First-principles data

With r²SCAN+rVV10, we obtain for triclinic C9H13N5O6 (No. 2) an energy above the convex hull of 307 meV atom⁻¹, an energy of cohesion of 4.60 eV per atom and a volumetric mass density of 1.68 g cm⁻³.

With r²SCAN with HSE06 band edges, we obtain for the Zr_{La} defect in rhombohedral lanthanum magnesium nickel oxide (La2MgNiO6) (No. 148) (in the growth that favours it most) (remark: further charges may be stable) a charge-state +1 formation energy (EF at the VB maximum) of 0.45 eV and a charge-state 0 formation energy (EF at the VB maximum) of 2.48 eV.

With r2SCAN meta-GGA, we obtain for Sc2IrIn8 (P4/mmm) a nearest-neighbour Ir–In distance of 2.73 Å, a smallest indium–indium separation d_min of 3.02 Å and a nearest-neighbour Sc–In distance of 3.14 Å.

Calculations on RbTiSe2S (P-1) with r²SCAN+rVV10 yield a formation energy of -1.3 eV per atom.

Calculations on amorphous La61Zr39 oxide with r²SCAN+rVV10 (remark: a learned potential made the glass) yield a dielectric constant (electronic part) of 4.45 and a total static dielectric constant of 27.6.

With r²SCAN+rVV10, we obtain for the 121Sb Mössbauer effect in tetragonal barium gold indium antimonide (Ba2Au3InSb4) (No. 115) a site-averaged isomer shift δIS (rel. to InSb) of -0.68 mm/s.

With r2SCAN meta-GGA, we obtain for HgInCl (F-43m) an average volume per atom of 32 Å3/atom.

With HSE06+SOC, we obtain for holes in Ba2Se3S (P1) a (S²σ/τ)_max at room temperature of 7.7 ×10¹⁰ W/(m K² s), a (S²σ/τ)_max at T = 600 K of 16 ×10¹⁰ W/(m K² s) and a (S²σ/τ)_max at T = 900 K of 26 ×10¹⁰ W/(m K² s).

Calculations on monoclinic thallium yttrium tungsten oxide (TlYW2O8) (No. 15) with HSE06 hybrid DFT yield a calculated bandgap of 4.1 eV.

With r²SCAN+U, we obtain for trigonal manganese tantalum oxide (Mn11Ta4O21) (No. 165) a K0 of 154 GPa.

Calculations on tetragonal yttrium palladium copper antimonide (Y2Pd4CuSb3) (No. 115) with r2SCAN meta-GGA yield a hyperbolic window width of 0.00 eV and an average interband ε₂ between 800 and 2500 nm of 34.

Calculations on monoclinic Li3Fe(CO3)(PO4) (No. 11) with r²SCAN+U yield a largest spin magnetic moment in an atom-centered sphere of 3.41 Bohr magnetons.

Calculations on tetragonal Sr4BiSbO (No. 107) (at 300 K) with r²SCAN+rVV10 yield a third-order anharmonic force in classically sampled thermal configurations as a percent of the harmonic force of 17, a Γ_4ph as a percentage of Γ_total for heat-carrying phonons of 11 and a percentage contribution of tunneling to thermal conductivity of 5.

Calculations on the (100) surface of In8CAs7S31F (P1) with r²SCAN+rVV10 yield a surface formation energy of 0.4 J m-2.

Calculations on tetragonal Sr2Mg4Ge3Si (No. 115) with r2SCAN meta-GGA yield a DOS at EF of 0.24 per eV per atom.

Calculations on tetragonal NbRu2Pt intermetallic (No. 123) with DFT (PBEsol) yield a formation energy of -0.4 eV per atom.

Calculations on the S_{O} defect in monoclinic Bi2(SeO3)3 (No. 14) (site 4e at 0.06 0.05 0.43) with r²SCAN with HSE06 band edges (remark: further charges may be stable) yield a zero-phonon line energy E_ZPL for capture of an electron by the defect with charge +4 of 2.98 eV, a reorganisation energy λ for electron capture by a centre of charge +4 of 1.35 eV, an average vibrational quantum for electron capture by a centre of charge +4 of 28 meV, a lower limit of the Huang-Rhys parameter for electron capture at q = +4 of 47.4, a classical electron capture barrier ΔEb (initial charge +4) of 0.49 eV and an Eem (radiative e⁻ capture, initial charge +4) of 1.63 eV.

With r2SCAN meta-GGA, we obtain for Nb2AuC (R3m) (remark: metallic, and in good metals electrons carry most of the heat) an electronic thermal conductivity LσT at room temperature (Wiedemann–Franz) of 19 W/(m·K), a bulk modulus divided by modulus of rigidity of 3.01, a longitudinal speed of sound of 5.15 km s⁻¹, a vt of 2.47 km s⁻¹, a mean acoustic wave velocity of 2.78 km s⁻¹, a Debye temperature θD of 336 K and a glass limit of κ_lat of 0.92 W/(m·K).

Calculations on Pt5Li (P4/mmm) with OFR2 yield an average volume per atom of 15 Å3/atom.

Calculations on tetragonal SnSb4O12 (No. 139) with r2SCAN meta-GGA yield a hole effective mass in the ab plane of 5.7 m₀ and a c-axis hole effective mass of 3.7 m₀.

Calculations on trigonal rubidium potassium tin arsenide (RbKSn2As2) (No. 156) with r²SCAN+rVV10 yield an energy above the convex hull of 0.0 meV atom⁻¹, an energy of cohesion of 2.97 eV per atom, a volumetric mass density of 4.43 g cm⁻³ and a ΔHf (incl. SOC) of -0.496 eV per atom.

With r²SCAN+U+rVV10, we obtain for monoclinic francium vanadium bromide (FrV2Br6) (No. 12) a calculated full band gap of the gapped spin channel of 4.56 eV.

With r²SCAN+rVV10 shifted to the HSE06 gap, we obtain for orthorhombic Ca5GeSb2 (No. 62) a calculated excess of the optical onset over the energy gap of 0.51 eV, a direct absorption onset at α = 10 μm⁻¹ of 1.64 eV, a direct-transition absorption coefficient α(589 nm) of 25 per μm and an ideal solar cell efficiency for a 0.5 μm thick absorber with direct absorption only of 14.9 %.

Calculations on La3Mg4Ni4 (Immm) with r2SCAN meta-GGA yield a single-crystal elastic constant C44 of 11.7 GPa, a single-crystal elastic constant C55 of 13.6 GPa and a single-crystal elastic constant C66 of 37.6 GPa.